Computed values

compound & space group & case & method & remark & result \\
\hline
TlCdBr$_3$ & Pnma, no. 62 & (102) surface plane, top layer Tl, then Br, from the bulk band edges & HSE06 & - & valence band maximum below the vacuum level 6.49 eV \\
Li2AcPO & Cmcm & - & r²SCAN + spin-orbit coupling & - & spin-orbit-induced spin splitting in the valence band 0.00 meV; valence-band spin-splitting coefficient α 0.00 eV Å; spin-splitting energy ΔE (CB) 0.00 meV; SOC-induced spin-splitting parameter α (conduction band) 0.00 eV Å \\
CsDyS$_2$ & R-3m, no. 166 & hole-type charge carriers & HSE06 & - & largest ratio of power factor to scattering time at 300 K 11 ×10¹⁰ W/(m K² s); largest ratio of power factor to scattering time at 600 K 34 ×10¹⁰ W/(m K² s); largest ratio of power factor to scattering time at 900 K 59 ×10¹⁰ W/(m K² s) \\
YMg2Au4Ga & R-3m & - & r2SCAN & - & principal EFG component V$_{zz}$ at the Ga site 0.54 ×10²¹ V/m²; (V$_{xx}$ − V$_{yy}$)/V$_{zz}$ at the Ga site 0.00; absolute value of the nuclear quadrupole coupling constant of gallium 2.24 MHz; highest NQR transition frequency for Ga 1.12 MHz \\
LiHfO(PO$_4$) & C2/c, no. 15 & - & HSE06 & - & calculated lowest direct bandgap 6.80 eV; bandgap calculated with spin–orbit coupling (SOC) 6.75 eV; calculated direct gap E$_g$,dir with spin-orbit coupling included 6.78 eV \\
δ-Pd$_2$Al$_3$ & - & - & HISS & - & lowest optical-branch frequency at the BZ center (negative for an imaginary mode) 152.8 cm-1 \\
Sr$_2$NiTeO$_6$ & P2$_1$/c, no. 14 & at 300 K & r²SCAN+U & - & lattice thermal conductivity along the a axis 2.4 W/mK; b-axis lattice thermal conductivity 2.5 W/mK; phonon thermal conductivity parallel to c 2.2 W/mK \\
KAl$_2$Br$_8$ & P-1, no. 2 & - & r²SCAN+rVV10 & - & electron band mass 45.00 m₀ \\
monoclinic Cu3 F12 Ru1 Tl2 & C2/m & - & r²SCAN+U & - & abs(m$_{spin}$) on Cu (SOC) 0.80 μ_B; abs(m$_{spin}$) on Ru (SOC) 1.18 μ_B; total m$_s$ (with SOC) 2.99 μB per formula unit \\
Ru2VSi & Fm-3m & - & PBE+D3 & - & average volume per atom 12.7 Å³ per atom \\
amorphous Al35Sn31In20Ga14 oxide & - & - & r²SCAN+rVV10 & a learned potential made the glass & average Born effective charge of Al 2.86 e; average Born effective charge of Ga 3.00 e; average Born effective charge of In 3.23 e; average Born effective charge of O -1.99 e; average Born effective charge of Sn 3.95 e \\
rock salt PrN & - & hole-type charge carriers & r²SCAN + spin-orbit coupling & The undoped crystal's own electrons and holes change the coefficient by 10 μV/K or more up to 10¹⁹ per cm³ at 300 K, up to 10²⁰ at 600 K and up to 10²⁰ at 900 K, and the second set's often at heavier doping and lower temperature too. Those values, of which some even have their sign reversed, hang on the gap, and on giving electrons and holes the same relaxation time. r2SCAN usually makes a gap too narrow. In the DFT code and without spin-orbit coupling, HSE06 gives these bands a gap of 0.54 eV & 300 K Seebeck coefficient when doped to 1e+18 carriers per cubic centimeter -47 μV/K; 300 K Seebeck coefficient when doped to 1e+19 carriers per cubic centimeter 169 μV/K; 300 K Seebeck coefficient when doped to 1e+20 carriers per cubic centimeter 161 μV/K; 300 K Seebeck coefficient when doped to 1e+21 carriers per cubic centimeter 70 μV/K \\